Formula & Space group & Theory & ε″ (interband, 0.5 eV) & ε″ (interband, 0.75 eV) & ε″ (interband, 1 eV) & ε″ (interband, 1.25 eV) & ε″ (interband, 1.5 eV) & ε″ (interband, 2 eV) \\
\hline
cubic VFeNiAl & #216 & r2SCAN & 2.7 & 33 & 33 & 26 & 34 & 30 \\